First-principles data

Task: estimate the r2SCAN+rVV10 result for orthorhombic Cd₃MnTe₄ (space group Pmm2).
Answer: shear modulus 13 GPa and modulus of elasticity in tension 36 GPa

Q: What does PBEsol give for tetragonal ScSiSr (space group P4/nmm)?
A: The shear modulus is 22 GPa and the modulus of elasticity in tension is 57 GPa.

Q: What does r2SCAN give for orthorhombic Cs₂Mn₃S₄ (space group Ibam)?
A: The shear modulus is 18 GPa and the modulus of elasticity in tension is 44 GPa.

Q: What does r2SCAN give for rhombohedral BiO₃Y (space group R3c)?
A: The shear modulus is 27 GPa and the modulus of elasticity in tension is 68 GPa.

Task: estimate the r2SCAN+rVV10 result for triclinic MnP₂S₈ (space group P1̄).
Answer: shear modulus 15.6 GPa, modulus of elasticity in tension 38.1 GPa, Poisson coefficient 0.22, crystal density 2.56 g/cm3, modulus of hydrostatic compression 16.3 GPa and universal elastic anisotropy index 4.5

Q: What does r2SCAN give for triclinic CuEr₂Ge₄O₁₂ (space group P1̄)?
A: The shear modulus is 45.8 GPa, the modulus of elasticity in tension is 120 GPa, the Poisson coefficient is 0.31, the crystal density is 5.93 g/cm3, the modulus of hydrostatic compression is 93.4 GPa and the universal elastic anisotropy index is 1.0.

Task: estimate the r2SCAN result for Ag4Zn2Sn (space group I4/mmm).
Answer: shear modulus 12.2 GPa, modulus of elasticity in tension 35.0 GPa, Poisson coefficient 0.43, crystal density 8.92 g/cm3, modulus of hydrostatic compression 86.5 GPa and universal elastic anisotropy index 2.6

Task: estimate the r2SCAN+rVV10 result for triclinic Mo₂RuTe₄ (space group P1).
Answer: shear modulus 25.1 GPa, modulus of elasticity in tension 63.6 GPa, Poisson coefficient 0.27, crystal density 7.55 g/cm3, modulus of hydrostatic compression 45.4 GPa and universal elastic anisotropy index 2.6

Q: What does r2SCAN give for monoclinic CeO₄Ti (space group C2/c)?
A: The shear modulus is 68.3 GPa and the modulus of elasticity in tension is 181 GPa.

Q: What does r2SCAN give for Ba2RhTaO6 (space group Fm-3m)?
A: The shear modulus is 103 GPa, the modulus of elasticity in tension is 259 GPa, the Poisson coefficient is 0.26, the crystal density is 8.18 g/cm3, the modulus of hydrostatic compression is 178 GPa and the universal elastic anisotropy index is 0.14.

Q: What does r2SCAN give for tetragonal CoFeIr₂ (space group I4̄m2)?
A: The shear modulus is 123 GPa and the modulus of elasticity in tension is 318 GPa.

Q: What does r2SCAN give for monoclinic Ag₂MgSSe₃Si (space group Cm)?
A: The shear modulus is 16 GPa and the modulus of elasticity in tension is 43 GPa.

Task: estimate the r2SCAN result for Zn4OF6 (space group P63mc).
Answer: shear modulus 34.4 GPa, modulus of elasticity in tension 95.0 GPa, Poisson coefficient 0.38, crystal density 5.72 g/cm3, modulus of hydrostatic compression 132 GPa and universal elastic anisotropy index 0.32

Task: estimate the r2SCAN+rVV10 result for rhombohedral Au₃K₃Sb₂ (space group R3̄m).
Answer: shear modulus 11.8 GPa, modulus of elasticity in tension 30.8 GPa, Poisson coefficient 0.30, crystal density 6.71 g/cm3, modulus of hydrostatic compression 25.3 GPa and universal elastic anisotropy index 1.6

Task: estimate the r2SCAN result for rhombohedral InMg₃Sr₂ (space group R3̄m).
Answer: shear modulus 21.1 GPa, modulus of elasticity in tension 51.5 GPa, Poisson coefficient 0.22, crystal density 3.34 g/cm3, modulus of hydrostatic compression 30.8 GPa and universal elastic anisotropy index 0.18

Q: What does r2SCAN give for tetragonal IrRh₃Zr₄ (space group I4/mmm)?
A: The shear modulus is 28.9 GPa, the modulus of elasticity in tension is 82.1 GPa, the Poisson coefficient is 0.42, the crystal density is 10.1 g/cm3, the modulus of hydrostatic compression is 171 GPa and the universal elastic anisotropy index is 1.3.

Q: What does r2SCAN give for tetragonal Pt₉SbSn₂ (space group P4/mmm)?
A: The shear modulus is 52.4 GPa, the modulus of elasticity in tension is 146 GPa, the Poisson coefficient is 0.39, the crystal density is 17.8 g/cm3, the modulus of hydrostatic compression is 218 GPa and the universal elastic anisotropy index is 0.05.

Task: estimate the LDA result for CaF2-type NiSi₂.
Answer: shear modulus 55 GPa and modulus of elasticity in tension 148 GPa

Q: What does r2SCAN give for tetragonal AlAuCu₂ (space group I4/mmm)?
A: The shear modulus is 39.9 GPa, the modulus of elasticity in tension is 110 GPa, the Poisson coefficient is 0.38, the crystal density is 10.7 g/cm3, the modulus of hydrostatic compression is 153 GPa and the universal elastic anisotropy index is 7.5.

Task: estimate the r2SCAN result for hexagonal MgNi₃Si₂ (space group P6/mmm).
Answer: shear modulus 82.7 GPa, modulus of elasticity in tension 212 GPa, Poisson coefficient 0.28, crystal density 5.56 g/cm3, modulus of hydrostatic compression 155 GPa and universal elastic anisotropy index 0.17

Task: estimate the r2SCAN+rVV10 result for hexagonal AsAuSr (space group P6₃/mmc).
Answer: shear modulus 38 GPa and modulus of elasticity in tension 96 GPa

Q: What does r2SCAN+rVV10 give for monoclinic Ba₂ClCsS₄Sn (space group P2₁/c)?
A: The shear modulus is 14.6 GPa, the modulus of elasticity in tension is 38.2 GPa, the Poisson coefficient is 0.31, the crystal density is 4.15 g/cm3, the modulus of hydrostatic compression is 32.8 GPa and the universal elastic anisotropy index is 0.32.
Experimentally, Ba2ClCsS4Sn (α, monoclinic) has a density of 4.182 g/cm³ (calculated from X-ray cell).

Task: estimate the r2SCAN result for orthorhombic B₃NbV (space group Cmcm).
Answer: shear modulus 232 GPa, modulus of elasticity in tension 550 GPa, Poisson coefficient 0.19, crystal density 6.38 g/cm3, modulus of hydrostatic compression 292 GPa and universal elastic anisotropy index 0.11

Q: What does r2SCAN give for rhombohedral GaPt₂Sc₄Zn (space group R3̄m)?
A: The shear modulus is 48.5 GPa, the modulus of elasticity in tension is 128 GPa, the Poisson coefficient is 0.32, the crystal density is 8.10 g/cm3, the modulus of hydrostatic compression is 116 GPa and the universal elastic anisotropy index is 0.43.

Task: estimate the r2SCAN+U result for rhombohedral NiO₃Te (space group R3̄).
Answer: shear modulus 20 GPa and modulus of elasticity in tension 49 GPa

Q: What does r2SCAN give for rhombohedral GeSiSr₄ (space group R3̄m)?
A: The shear modulus is 19.5 GPa, the modulus of elasticity in tension is 48.2 GPa, the Poisson coefficient is 0.24, the crystal density is 3.36 g/cm3, the modulus of hydrostatic compression is 30.5 GPa and the universal elastic anisotropy index is 0.57.

Task: estimate the r2SCAN result for tetragonal Ag₅AlZn₄ (space group P4/mmm).
Answer: shear modulus 25.5 GPa, modulus of elasticity in tension 71.0 GPa, Poisson coefficient 0.39, crystal density 8.81 g/cm3, modulus of hydrostatic compression 109 GPa and universal elastic anisotropy index 19

Task: estimate the r2SCAN result for tetragonal BaCoO₂ (space group I4̄2d).
Answer: shear modulus 28 GPa and modulus of elasticity in tension 76 GPa

Task: estimate the r2SCAN result for Mn6Fe7 (space group C2/m).
Answer: shear modulus 56 GPa and modulus of elasticity in tension 143 GPa

Task: estimate the PBEsol result for Ni2ZnGe (space group Fm-3m).
Answer: shear modulus 42 GPa and modulus of elasticity in tension 117 GPa

Task: estimate the r2SCAN+U result for double perovskite BaLaMn₂O₆.
Answer: shear modulus 104 GPa, modulus of elasticity in tension 260 GPa, Poisson coefficient 0.25, crystal density 6.69 g/cm3, modulus of hydrostatic compression 174 GPa and universal elastic anisotropy index 0.11

Task: estimate the r2SCAN result for Ti3Ta2Nb7 (space group Immm).
Answer: shear modulus 35.9 GPa, modulus of elasticity in tension 100 GPa, Poisson coefficient 0.40, crystal density 9.00 g/cm3, modulus of hydrostatic compression 160 GPa and universal elastic anisotropy index 0.68